DFT results

[VASP (RPBE)] slab of platinum on cobalt on ruthenium (0001) strained by −1% and held at 10000 Pa and 400 °C (remark: counted from water less hydrogen): energy of O(ads) = 2.33 eV
[VASP (RPBE)] (111) surface of iridium at 100 Pa and 250 °C (remark: counted from water less hydrogen): energy of O(ads) = 1.07 eV